* FeZnAl2 (P4/mmm): r²SCAN resistivity times mean free path along worst axis 19.0 ×10⁻¹⁶ Ω m²
* Ca5Pd4 (C2/m): r²SCAN resistivity times mean free path along worst axis 31.4 ×10⁻¹⁶ Ω m²
* YZrRu2 (P4/mmm): r²SCAN resistivity times mean free path along worst axis 11.8 ×10⁻¹⁶ Ω m²
* Zr6RuO (P-1): r²SCAN resistivity times mean free path along worst axis 38.9 ×10⁻¹⁶ Ω m²
* Hf2AuP (R-3m): r²SCAN resistivity times mean free path along worst axis 27.6 ×10⁻¹⁶ Ω m²
* YAgSi (Pnma): r²SCAN resistivity times mean free path along worst axis 214 ×10⁻¹⁶ Ω m²
* Sc3Pt2Ga (P4/mmm): r²SCAN resistivity times mean free path along worst axis 24.4 ×10⁻¹⁶ Ω m²
* ZrTiAl2 (P4/mmm): r²SCAN resistivity times mean free path along worst axis 14.2 ×10⁻¹⁶ Ω m², spin polarisation of current 2 %
* Sc4MgCu2Ag (R-3m): r²SCAN resistivity times mean free path along worst axis 14.7 ×10⁻¹⁶ Ω m²
* CuSeF (Pmn2_1): r²SCAN resistivity times mean free path along worst axis 99.5 ×10⁻¹⁶ Ω m²
* SrCaGa2Al2 (P-3m1): r²SCAN resistivity times mean free path along worst axis 57.5 ×10⁻¹⁶ Ω m², spin polarisation of current 45 %
* Pt2RhSi (Fmmm): r²SCAN resistivity times mean free path along worst axis 17.9 ×10⁻¹⁶ Ω m²